DFT results

When SnRu₅Y₂Si₂ [P4/mbm, tetragonal] is calculated with r²SCAN, the density of states at the Fermi level with spin-orbit coupling is 0.30 per eV per atom.

We ran r2SCAN+rVV10 on FeSb (iron monoantimonide) [Pmma, orthorhombic] and found that its density of states at the Fermi level with spin-orbit coupling is 0.47 per eV per atom.

When Ga₅Ir₄Co [P4/mmm, tetragonal] is calculated with r²SCAN, the density of states at the Fermi level with spin-orbit coupling is 0.19 per eV per atom.

When InBi₃Ag₃Se₈ [R3̄m, rhombohedral] is calculated with r2SCAN+rVV10, the density of states at the Fermi level with spin-orbit coupling is 0.28 per eV per atom.

When Cu₂Ir₃RuB₃ [Amm2, orthorhombic] is calculated with r²SCAN, the density of states at the Fermi level with spin-orbit coupling is 0.45 per eV per atom and the cohesive energy with SOC is 5.93 eV atom⁻¹.

When TaNb5Ru2 [I4/mmm] is calculated with r²SCAN, the density of states at the Fermi level with spin-orbit coupling is 0.47 per eV per atom and the cohesive energy with SOC is 6.67 eV atom⁻¹.

When AuGe₂Te₂ [C2/c, monoclinic] is calculated with r2SCAN+rVV10, the density of states at the Fermi level with spin-orbit coupling is 0.30 per eV per atom.

We ran r²SCAN on AgPt₂B [R3̄m, rhombohedral] and found that its density of states at the Fermi level with spin-orbit coupling is 0.26 per eV per atom.

We ran r²SCAN on Ni₂Sc₇Te₂ [Imm2, orthorhombic] and found that its density of states at the Fermi level with spin-orbit coupling is 0.74 per eV per atom.

When AgYbGe [P6̄2m, hexagonal] is calculated with r²SCAN, the density of states at the Fermi level with spin-orbit coupling is 2.12 per eV per atom.

We ran r²SCAN on PuCuF₅ [C2/c, monoclinic] and found that its density of states at the Fermi level with spin-orbit coupling is 0.87 per eV per atom.

When CrRh12Pt3 [P4/mmm] is calculated with r²SCAN, the density of states at the Fermi level with spin-orbit coupling is 1.18 per eV per atom and the cohesive energy with SOC is 5.19 eV atom⁻¹.

When Th5Bi3 [P63/mcm] is calculated with r2SCAN+rVV10, the density of states at the Fermi level with spin-orbit coupling is 1.19 per eV per atom.

When BiCaBa [P4/nmm, tetragonal] is calculated with r2SCAN+rVV10, the density of states at the Fermi level with spin-orbit coupling is 0.35 per eV per atom.

We ran r²SCAN on GaPt₂Sc [P6₃/mmc, hexagonal] and found that its density of states at the Fermi level with spin-orbit coupling is 0.56 per eV per atom.

We ran r²SCAN on Ir₅MoTi₆ [Cmmm, orthorhombic] and found that its density of states at the Fermi level with spin-orbit coupling is 0.62 per eV per atom.

When Zn₅Au₂Ru [I4/mmm, tetragonal] is calculated with r²SCAN, the density of states at the Fermi level with spin-orbit coupling is 0.32 per eV per atom.

When Pt₂YCa₂ [P4/mbm, tetragonal] is calculated with r²SCAN, the density of states at the Fermi level with spin-orbit coupling is 0.64 per eV per atom and the cohesive energy with SOC is 4.61 eV atom⁻¹.

We ran r²SCAN on Au₄Ag₂Ca [I4/mmm, tetragonal] and found that its density of states at the Fermi level with spin-orbit coupling is 0.35 per eV per atom.

We ran r²SCAN on AlAuCuHf [F4̄3m, cubic] and found that its density of states at the Fermi level with spin-orbit coupling is 0.29 per eV per atom.

We ran r2SCAN+rVV10 on Y₅SbSe₄ [Immm, orthorhombic] and found that its density of states at the Fermi level with spin-orbit coupling is 0.47 per eV per atom.

When Ni₂YbGe₂ [I4/mmm, tetragonal] is calculated with r²SCAN, the density of states at the Fermi level with spin-orbit coupling is 1.34 per eV per atom.

We ran r²SCAN on In₂AuSc [P4/mmm, tetragonal] and found that its density of states at the Fermi level with spin-orbit coupling is 0.44 per eV per atom.

We ran r²SCAN on Pt₅Pd₅Rh₂ [C2/m, monoclinic] and found that its density of states at the Fermi level with spin-orbit coupling is 1.24 per eV per atom.